Crystal; Space group; Method; Result
Ni10Co7Fe6Si7O40; P1; r2SCAN; "cell volume V 683.2 Å³; number of formula units Z 1; volume per atom 9.760 Å³"
gallium antimonide; P6_3/mmc; LDA; cell volume V (Z = 2) 90.52 Å³
TaGe2; P6222; r2SCAN; "cell volume V 144.2 Å³; number of formula units Z 3"
Ge2SeTe; P4/mmm; PET-MAD-S 1.6 (machine-learned potential); "cell volume V 98.54 Å³; number of formula units Z 1"
Cd4MgBeS2Se4; Cm; r2SCAN; cell volume V (24 atoms) 603.1 Å³
PbCdSeTe; R3m; LDA; "cell volume V (hexagonal axes, Z = 3) 321.2 Å³; volume per atom 26.77 Å³"
In3As2Sb; P3m1; SevenNet-l3i5 (machine-learned potential); "cell volume V 191.8 Å³; number of formula units Z 1; volume per atom 31.96 Å³"
BaNiAs; P-6m2; HSE06; "cell volume V 71.47 Å³; number of atoms in the cell 3"
PbSeS; Pmn2_1; WC; "cell volume V 175.6 Å³; number of formula units Z 2"
potassium chromium trifluoride; Pnma; r2SCAN; "cell volume V 290.2 Å³; number of atoms in the cell 20"
thortveitite-type yttrium disilicate; -; PBE0; "cell volume V 286.2 Å³; number of formula units Z 2"
Rb3As7; R3m; HSEsol; cell volume V (hexagonal axes, 30 atoms) 1095 Å³
LiBe4P3; I-4m2; r2SCAN; "cell volume V 228.8 Å³; number of atoms in the cell 16"
Mg3SnSe4; I-42m; PET-OMAD-S (machine-learned potential); "cell volume V 459.5 Å³; number of atoms in the cell 16"
Ge2WO5; P-1; r2SCAN; cell volume V (32 atoms) 386.2 Å³
Cs4PbCl6; R-3c; PBE; "cell volume V (hexagonal axes) 2648 Å³; number of formula units Z 6; volume per atom 40.12 Å³"
FrLaO2; P6_3/mmc; r2SCAN; "cell volume V 175.0 Å³; number of formula units Z 2"
wurtzite beryllium telluride; P6_3mc; LDA; cell volume V (Z = 2) 85.79 Å³
Ga5BiP4; Pmm2; r2SCAN+rVV10; "cell volume V 431.4 Å³; number of atoms in the cell 20; volume per atom 21.57 Å³"
C5H5AgClN3O3; P21212; r2SCAN+rVV10; "cell volume V (Z = 4) 819.4 Å³; volume per atom 11.38 Å³"
Na2Te; Fm-3m; PBE; cell volume V (12 atoms) 395.4 Å³
ScRu2B3; Cmcm; PBE; cell volume V (24 atoms) 255.1 Å³
C8H12N4; P-1; rVV10; "cell volume V 220.7 Å³; number of atoms in the cell 24"
Pb3Sn3S2Se4; P-3m1; SG4; "cell volume V 313.8 Å³; number of atoms in the cell 12"